Computed values

We ran r2SCAN+U+rVV10 on Sr3VO5 (P4/mmm) and found that its unit cell volume (Z = 1) is 126.2 Å³.

When manganese(II) antimonate (P-31m, trigonal) is calculated with GGA-PBEsol, the unit cell volume (9 atoms) is 108.7 Å³ and the volume per atom is 12.08 Å³.